Simulation summary

When Zn2Fe3GaO8 [R-3m] is calculated with r²SCAN+U, the magnetic moment is 0.00 μB per formula unit.
When spinel CdCr2O4 [Fd-3m] is calculated with SCAN (remark: in its own antiferromagnetic order), the total magnetization is 0.00 μB per formula unit.
When FeGeO3(OH) [Cc] is calculated with r²SCAN, the total spin moment per formula unit is 0.00 μB.
We ran r²SCAN on CrCoNi2 [P4/mmm] (remark: another spin order may be lower) and found that its magnetic moment per formula unit is 3.87 μB.
We ran GGA-PBEsol on Zr4Co3Ga [P4/mmm] (remark: another spin order may be lower) and found that its total magnetization is 1.46 μB per formula unit.
We ran BEEF-vdW on δ-TiH2 [Fm-3m] and found that its net magnetic moment is 0.1 μB per formula unit.
When LuMgAlSe4 [Imma] is calculated with r²SCANh, the net moment is 0.00 μB/formula unit.
When Y3Pd2Au3 [P4/mmm] is calculated with r²SCAN, the net moment is 0.00 μB/formula unit.
When RbLa3Te4 [R-3m] is calculated with r²SCAN, the total magnetic moment per formula unit is 0.00 μB.
We ran r²SCAN on Ba3In2O6 [I4/mmm] and found that its total spin moment is 0.00 μB per formula unit.
When Zr2CuAl5 [P4/mmm] is calculated with r²SCAN, the magnetic moment is 0.00 μB/formula unit.
When MgFe2B4 [Immm] is calculated with r²SCAN, the net moment m per formula unit is 0.00 μ_B.
When Fe2Pd3Zn [P4/mmm] is calculated with LDA (VWN) (remark: another spin order may be lower), the magnetic moment per formula unit is 6.63 μB.
We ran r²SCAN on Na3EuF7 [Cm] and found that its magnetic moment is 5.00 μB per formula unit.
We ran GGA-PBEsol on CsOsF6 [R-3m] (remark: other calculations of this phase find no net moment) and found that its magnetic moment per formula unit is 3.00 μB.
We ran r²SCAN+U on GaCrVO4 [Imma] and found that its magnetic moment is 0.00 μB/formula unit.